DFT results

[MACE-MPA-0 (machine-learned potential)] trigonal intermetallic Pt2In3 (P-3m1): cell volume (5 atoms) = 103.3 Å³, volume per atom = 20.66 Å³
[DFT (r2SCAN)] tetragonal intermetallic Ti2NbNi2 (P4/mbm): cell volume (Z = 2) = 144.4 Å³, volume per atom = 14.44 Å³
[r2SCAN+rVV10] orthorhombic GeSi4C5 (Cmc21): cell volume = 424.0 Å³, number of formula units Z = 4
[PET-OMAD-S (machine-learned potential)] trigonal tungsten titanium nitride (WTi3N4) (P-3m1): cell volume (Z = 1) = 76.78 Å³, volume per atom = 9.597 Å³
[DFT (r2SCAN)] tetragonal intermetallic Hf3Mn2 (I4/mmm): cell volume (10 atoms) = 190.3 Å³
[r2SCAN+rVV10] orthorhombic magnesium germanium nitride (Pna21): cell volume (16 atoms) = 186.7 Å³
[DFT (r2SCAN)] Ba2HfZrO6 (P4/mmm): cell volume (10 atoms) = 147.2 Å³
[vdW-DF-cx] orthorhombic intermetallic ZrAgPdAu (Pmmm): cell volume = 70.22 Å³, number of formula units Z = 1
[r2SCAN+D4] trigonal Bi4GeTe7 (P-3m1): cell volume (12 atoms) = 406.2 Å³, volume per atom = 33.85 Å³
[r2SCAN+D3(BJ)-ATM] tetragonal BiAgFr2Br2Cl4 (I4/mmm): cell volume = 662.2 Å³, number of formula units Z = 2
[DFT (PBEsol)] ζ′-SnAu5: cell volume (hexagonal axes) = 321.8 Å³, number of atoms in the cell = 18
[r2SCAN+rVV10] CdIrTe2Cl (Pca21): cell volume = 475.0 Å³, number of formula units Z = 4
[DFT (r2SCAN)] KSbO2 (C2/c): cell volume (16 atoms) = 300.5 Å³
[DFT (PBEsol)] tetragonal intermetallic MnMo7 (P4/mmm): cell volume = 118.5 Å³, number of formula units Z = 1, volume per atom = 14.81 Å³
[DFT (PBEsol)] tetragonal hafnium tantalum oxide (HfTa3O8) (I4/mmm): cell volume (Z = 2) = 245.8 Å³
[DFT (r2SCAN)] monoclinic Sn2Zn2Sb3N (C2): cell volume (16 atoms) = 412.0 Å³